Crystal; Space group; Theory; Result
AgK3O2Rb2Te; Pmm2, orthorhombic; DFT (PBEsol); "unit cell volume 277.5 Å³; number of atoms in the cell 9; volume per atom 30.84 Å³"
B28C3; P1, triclinic; SCAN; "unit cell volume 222.0 Å³; number of formula units Z 1"
BiF5N2; Immm, orthorhombic; PET-MAD-S 1.6+D3(BJ) (machine-learned potential); "unit cell volume (16 atoms) 290.9 Å³; volume per atom 18.18 Å³"
Al2La2SSe3; Pm, monoclinic; DFT (r2SCAN); "unit cell volume 190.5 Å³; number of formula units Z 1; volume per atom 23.81 Å³"
cubic Nb3Sn; -; vdW-DF3-opt2; "unit cell volume 147.5 Å³; number of formula units Z 2; volume per atom 18.44 Å³"
VWNF5; P4cc; r2SCAN+rVV10; unit cell volume (Z = 2) 234.7 Å³
Ni5PtB6; Cm; r2SCAN+rVV10; "unit cell volume (Z = 2) 218.9 Å³; volume per atom 9.119 Å³"
HfO10Ta2W; P4mm, tetragonal; DFT (r2SCAN); "unit cell volume 201.2 Å³; number of atoms in the cell 14"
Al2AsGa2P3; Fmm2, orthorhombic; PBE+D4; "unit cell volume 664.1 Å³; number of formula units Z 4"
GaS5SrTa; C2/c, monoclinic; MACE-MPA-0 (machine-learned potential); "unit cell volume 761.5 Å³; number of formula units Z 4"
Ce2Rb3ScSe6; C2/m, monoclinic; r2SCAN+rVV10; "unit cell volume 744.0 Å³; number of formula units Z 2"
Hf3NiSi3W2; Amm2, orthorhombic; DFT (r2SCAN); "unit cell volume 283.7 Å³; number of atoms in the cell 18; volume per atom 15.76 Å³"